DFT results

Task: estimate the GGA-PBEsol result for Co3IrGeSi3 [R3].
Answer: unit cell volume (hexagonal axes) 278.4 Å³, number of formula units Z 3 and volume per atom 11.60 Å³

Task: estimate the GGA-PBEsol result for sodium thioantimonate(III) [No. 161].
Answer: unit cell volume (hexagonal axes) 937.4 Å³, number of formula units Z 6 and volume per atom 22.32 Å³

Task: estimate the PET-MAD-S 1.6 (machine-learned potential) result for Y<sub>2</sub>ScNb [No. 25].
Answer: unit-cell volume (Z = 1) 103.9 Å³ and volume per atom 25.98 Å³

Task: estimate the GGA-PBEsol result for ordered NbAs<sub>0.5</sub>P<sub>0.5</sub> [No. 8].
Answer: conventional cell volume 261.4 Å³ and number of atoms in the cell 16

Task: estimate the GGA-PBEsol result for TaNiP [Pnma].
Answer: unit cell volume (12 atoms) 151.4 Å³

Task: estimate the r²SCAN result for BaSrPtAu [No. 156].
Answer: volume of the unit cell (Z = 1) 123.2 Å³ and volume per atom 30.79 Å³

Q: What does PET-OMat-S (machine-learned potential) give for TaCu2In [Fm-3m]?
A: The volume of the unit cell is 250.5 Å³ and the number of formula units Z is 4.

Task: estimate the r²SCAN result for WHfCSi [R3m].
Answer: cell volume (hexagonal axes) 170.8 Å³, number of formula units Z 3 and volume per atom 14.23 Å³

Task: estimate the GGA-PBEsol result for Ba<sub>4</sub>TeSI<sub>2</sub> [No. 2].
Answer: conventional cell volume 614.2 Å³ and number of formula units Z 2

Task: estimate the r²SCAN result for Hf<sub>4</sub>AlC<sub>3</sub> [No. 194].
Answer: volume of the conventional unit cell 233.1 Å³ and number of atoms in the cell 16

Q: What does r²SCAN give for Sr<sub>12</sub>Sn<sub>4</sub>OS<sub>15</sub> [No. 217]?
A: The volume of the unit cell (64 atoms) is 1711 Å³.

Task: estimate the GGA-PBE result for K<sub>2</sub>MnSe<sub>2</sub> [No. 72].
Answer: unit cell volume 607.2 Å³ and number of formula units Z 4

Q: What does r²SCAN give for RuSrF6 [P-1]?
A: The unit cell volume (Z = 1) is 102.7 Å³.

Q: What does r²SCAN give for molybdenum(II) oxide [No. 166]?
A: The volume of the conventional unit cell (hexagonal axes, Z = 6) is 156.5 Å³ and the volume per atom is 13.04 Å³.

Task: estimate the GGA-PBEsol result for Cu<sub>2</sub>MgSnSSe<sub>3</sub> [No. 8].
Answer: unit cell volume (Z = 2) 363.3 Å³

Q: What does PET-OMat-S (machine-learned potential) give for PbHg<sub>3</sub>Se<sub>2</sub>Te<sub>2</sub> [No. 8]?
A: The unit cell volume (16 atoms) is 546.9 Å³ and the volume per atom is 34.18 Å³.

Task: estimate the r²SCAN result for ordered CdSe<sub>0.2</sub>S<sub>0.8</sub> [No. 82].
Answer: volume of the conventional unit cell (20 atoms) 520.6 Å³

Task: estimate the rev-vdW-DF2 result for germanium(II) sulfide [No. 11].
Answer: unit cell volume (4 atoms) 85.04 Å³

Task: estimate the GGA-PBEsol result for R-Nb2O5 [C2/m].
Answer: cell volume V 194.1 Å³ and number of atoms in the cell 14

Task: estimate the r²SCAN+rVV10 result for C<sub>18</sub>H<sub>12</sub>Lu<sub>2</sub>O<sub>14</sub> [No. 2].
Answer: unit cell volume (46 atoms) 476.6 Å³ and volume per atom 10.36 Å³

Q: What does HSE12 give for MgCdVO<sub>4</sub> [No. 8]?
A: The volume of the unit cell (14 atoms) is 170.2 Å³.

Q: What does rev-vdW-DF2 give for B2NP [P-6m2]?
A: The conventional cell volume is 49.40 Å³, the number of atoms in the cell is 4 and the volume per atom is 12.35 Å³.

Task: estimate the r²SCAN+U result for BaYCuCoO<sub>5</sub> [No. 129].
Answer: cell volume V 226.3 Å³ and number of atoms in the cell 18

Task: estimate the PET-MAD-S 1.6 (machine-learned potential) result for Ag2Mo2O7 [P-1].
Answer: cell volume 298.5 Å³ and number of formula units Z 2

Q: What does r²SCAN give for UIr<sub>2</sub>Si<sub>2</sub> [No. 129]?
A: The cell volume V (Z = 2) is 167.6 Å³.

Task: estimate the GGA-PBEsol result for GaAlNAs [No. 156].
Answer: volume of the conventional unit cell (Z = 1) 64.24 Å³ and volume per atom 16.06 Å³

Task: estimate the PBE+SOC result for AlB2-type hafnium diboride.
Answer: unit cell volume 29.83 Å³, number of formula units Z 1 and volume per atom 9.945 Å³

Task: estimate the r²SCAN result for ordered Mg<sub>0.2</sub>Hg<sub>0.6</sub>Zn<sub>0.2</sub>Te [No. 160].
Answer: volume of the unit cell (hexagonal axes) 1013 Å³ and number of atoms in the cell 30

Q: What does r²SCAN give for MgO [P63/mmc]?
A: The unit cell volume (12 atoms) is 112.1 Å³.

Task: estimate the r²SCAN+rVV10 result for RuNa2KCl6 [R3].
Answer: unit cell volume (hexagonal axes, 30 atoms) 749.1 Å³

Task: estimate the GGA-PBEsol result for InGa<sub>2</sub>AsSb<sub>2</sub> [No. 44].
Answer: conventional cell volume 340.2 Å³ and number of formula units Z 2

Q: What does GGA-PBE give for ordered W<sub>0.5</sub>Mo<sub>0.5</sub>N [No. 164]?
A: The unit cell volume (4 atoms) is 40.35 Å³.